Calculated properties

monoclinic Ti2TeSe6 [C2/m, monoclinic] was studied in rev-vdW-DF2, where its unit cell volume (Z = 2) equals 439.3 Å³.

Within MACE-MPA-0 (machine-learned potential), tetragonal NaLaZr2O6 [P4/mmm, tetragonal] is found to have a unit cell volume of 143.7 Å³, a number of formula units Z of 1 and a volume per atom of 14.37 Å³.

Within DFT (PBEsol), Sc2GaAlN4 [Imm2] is found to have a cell volume of 325.9 Å³ and a number of formula units Z of 4.

Cs2MgGeTe2S2 [P-421m] was studied in HSEsol, where its unit cell volume equals 526.2 Å³ and its number of formula units Z equals 2.

Within DFT (PBEsol), tetragonal Ti8Cr [I4/mmm, tetragonal] is found to have a unit-cell volume of 286.7 Å³ and a number of formula units Z of 2.

Within DFT (r2SCAN), monoclinic Fe2Al3 [C2/m, monoclinic] is found to have a unit cell volume (10 atoms) of 131.0 Å³.

AlB2-type YB2 [P6/mmm, hexagonal] was studied in rev-vdW-DF2, where its unit-cell volume equals 36.00 Å³ and its number of atoms in the cell equals 3.

cubic perovskite YAlO3 was studied in r2SCAN+rVV10, where its unit cell volume equals 49.57 Å³ and its number of formula units Z equals 1.

monoclinic Sr3Al2Cd4 [C2/m, monoclinic] was studied in DFT (PBEsol) (remark: doubtful), where its unit cell volume equals 487.7 Å³, its number of atoms in the cell equals 18 and its volume per atom equals 27.10 Å³.

Within rev-vdW-DF2, ScBN2 [Cmm2] is found to have a volume of the conventional unit cell of 106.1 Å³ and a number of atoms in the cell of 8.

Within DFT (PBEsol), InAl3As4 [Amm2] is found to have a volume of the conventional unit cell of 385.8 Å³, a number of formula units Z of 2 and a volume per atom of 24.11 Å³.

monoclinic Ca2BN2(N3) [P2/m, monoclinic] was studied in DFT (r2SCAN), where its volume of the unit cell equals 117.7 Å³ and its number of atoms in the cell equals 8.

Within DFT (PBEsol), orthorhombic Y2Cu2Cd [Immm, orthorhombic] is found to have a unit cell volume (10 atoms) of 202.8 Å³.

Within DFT (PBEsol), InGa4N3Sb2 [Cm] is found to have a unit cell volume of 366.1 Å³ and a number of atoms in the cell of 20.

Within DFT (r2SCAN), orthorhombic NiRh2 [Immm, orthorhombic] is found to have a unit cell volume of 77.04 Å³, a number of formula units Z of 2 and a volume per atom of 12.84 Å³.

Within PET-OMat-S (machine-learned potential), Mg3Cd2O5 [Immm] is found to have a conventional cell volume (20 atoms) of 226.3 Å³ and a volume per atom of 11.32 Å³.

Within MACE-MPA-0 (machine-learned potential), orthorhombic Pb4SSe2Te [Pmm2, orthorhombic] is found to have a volume of the unit cell of 249.8 Å³, a number of atoms in the cell of 8 and a volume per atom of 31.22 Å³.

Within hybrid DFT (HSE06), monoclinic Sr5O4Se [C2/m, monoclinic] is found to have a volume of the unit cell (20 atoms) of 409.8 Å³.

C40 CrSi2 was studied in MS-PBEl, where its volume of the unit cell (9 atoms) equals 105.3 Å³.

Within DFT (PBEsol), monoclinic SnSiO4 [P21, monoclinic] is found to have a cell volume of 215.9 Å³ and a number of atoms in the cell of 12.

RbLuSn2O6 [C2/m] was studied in r2SCAN+rVV10, where its volume of the unit cell (40 atoms) equals 624.8 Å³.

Hf3NbC2Si2 [P3m1] was studied in DFT (PBEsol), where its volume of the conventional unit cell (Z = 1) equals 117.8 Å³.

rhombohedral MgAl3Ge3 [R-3, rhombohedral] was studied in DFT (r2SCAN), where its conventional cell volume (hexagonal axes, Z = 6) equals 875.7 Å³.

Within revTPSS, rock-salt TiN [Fm-3m] is found to have a volume of the conventional unit cell (8 atoms) of 75.76 Å³ and a volume per atom of 9.470 Å³.